Calculations on cubic Zr$_{2}$MoRh in Fm-3m with DFT-r2SCAN yield an avg. Bader vol. (Zr) of 13.9 Å^3, an avg. Bader vol. (Mo) of 21.2 Å^3 and an avg. Bader vol. (Rh) of 22.3 Å^3.
Calculations on tetragonal PdPtSb in P4/nmm with DFT-r2SCAN yield an avg. Bader vol. (Pd) of 18.1 Å^3, an avg. Bader vol. (Pt) of 17.7 Å^3 and an avg. Bader vol. (Sb) of 18.8 Å^3.
With DFT-r2SCAN, we obtain for tetragonal La$_{2}$InSn$_{8}$ in P4/mmm an avg. Bader vol. (La) of 23.1 Å^3, an avg. Bader vol. (In) of 28.4 Å^3 and an avg. Bader vol. (Sn) of 30.4 Å^3.
With DFT-r2SCAN, we obtain for triclinic Ni$_{2}$Rh$_{3}$Pt$_{8}$ in P-1 an avg. Bader vol. (Ni) of 10.2 Å^3, an avg. Bader vol. (Rh) of 13.7 Å^3 and an avg. Bader vol. (Pt) of 15.7 Å^3.
Calculations on monoclinic Ti$_{6}$C$_{5}$F in C2/m with DFT-r2SCAN yield an avg. Bader vol. (Ti) of 8.2 Å^3, an avg. Bader vol. (C) of 13.1 Å^3 and an avg. Bader vol. (F) of 10.4 Å^3.
With DFT-r2SCAN, we obtain for LaAu2Ga2 in I4/mmm an avg. Bader vol. (La) of 22.7 Å^3, an avg. Bader vol. (Au) of 25.6 Å^3 and an avg. Bader vol. (Ga) of 15.8 Å^3.
With DFT-r2SCAN, we obtain for hexagonal YTa$_{6}$Sn$_{6}$ in P6/mmm an avg. Bader vol. (Y) of 16.4 Å^3, an avg. Bader vol. (Ta) of 18.1 Å^3 and an avg. Bader vol. (Sn) of 24.9 Å^3.
Calculations on rhombohedral Ba$_{2}$Mg$_{3}$Ga in R-3m with DFT-r2SCAN yield an avg. Bader vol. (Ba) of 31.9 Å^3, an avg. Bader vol. (Mg) of 26.3 Å^3 and an avg. Bader vol. (Ga) of 43.6 Å^3.
With r2SCAN+rVV10, we obtain for monoclinic La$_{4}$AuAsTe$_{2}$ in P2/m an avg. Bader vol. (La) of 24.0 Å^3, an avg. Bader vol. (Au) of 37.9 Å^3, an avg. Bader vol. (As) of 35.9 Å^3 and an avg. Bader vol. (Te) of 42.2 Å^3.
Calculations on monoclinic C$_{6}$H$_{8}$O$_{3}$ in P2$_{1}$/c with r2SCAN+rVV10 yield an avg. Bader vol. (C) of 7.4 Å^3, an avg. Bader vol. (H) of 5.3 Å^3 and an avg. Bader vol. (O) of 17.3 Å^3.
Calculations on CuZn3Al12 in P4/mmm with DFT-r2SCAN yield an avg. Bader vol. (Cu) of 17.2 Å^3, an avg. Bader vol. (Zn) of 17.3 Å^3 and an avg. Bader vol. (Al) of 14.8 Å^3.
Calculations on orthorhombic MgHfO$_{3}$ (magnesium hafnate) in Cmcm with DFT-r2SCAN yield an avg. Bader vol. (Mg) of 5.6 Å^3, an avg. Bader vol. (Hf) of 9.7 Å^3 and an avg. Bader vol. (O) of 14.5 Å^3.
With DFT-r2SCAN, we obtain for orthorhombic Zr$_{2}$FeSi$_{2}$ in Immm an avg. Bader vol. (Zr) of 14.7 Å^3, an avg. Bader vol. (Fe) of 15.1 Å^3 and an avg. Bader vol. (Si) of 18.5 Å^3.
With DFT-r2SCAN, we obtain for Zr4Ni7Ge6 in Im-3m an avg. Bader vol. (Zr) of 13.4 Å^3, an avg. Bader vol. (Ni) of 13.1 Å^3 and an avg. Bader vol. (Ge) of 16.9 Å^3.
With DFT-r2SCAN, we obtain for orthorhombic Y$_{3}$NiGa$_{2}$ in Pnma an avg. Bader vol. (Y) of 18.1 Å^3, an avg. Bader vol. (Ni) of 21.1 Å^3 and an avg. Bader vol. (Ga) of 30.8 Å^3.
Calculations on orthorhombic CaMnOSe in Pnma with DFT-r2SCAN yield an avg. Bader vol. (Ca) of 13.3 Å^3, an avg. Bader vol. (Mn) of 13.6 Å^3, an avg. Bader vol. (O) of 16.1 Å^3 and an avg. Bader vol. (Se) of 35.0 Å^3.